DFT results

We ran r2SCAN+rVV10, against HSE06's band edges on a P dopant on a S site (P_S) in BeS4Zn3 (I-42m) and found that its defect's acceptor level, above the valence-band top is 1.13 eV, its defect's deepest level, from the nearer band edge is 1.13 eV, its peak energy of the acceptor's emission is 2.57 eV and its defect's classical barrier to capture is 4.68 eV.

We ran r2SCAN, against HSE06's band edges on a La dopant on a Ce site (La_Ce) in CeHf3O8 (P1) and found that its defect's acceptor level, above the valence-band top is 0.80 eV and its defect's deepest level, from the nearer band edge is 0.80 eV.

When an As dopant on a Te site (As_Te) in Al2GeTe (I-42d) is calculated with a hydrogen-like model (on r2SCAN's band mass) (remark: a hydrogen-like estimate), the defect's acceptor level, above the valence-band top is 0.04 eV and the defect's deepest level, from the nearer band edge is 0.04 eV.

When an Au dopant on a Pb site (Au_Pb) in Cs2O2Pb (P-1) is calculated with r2SCAN+rVV10, against HSE06's band edges, the defect's acceptor level, above the valence-band top is 1.22 eV and the defect's deepest level, from the nearer band edge is 1.22 eV.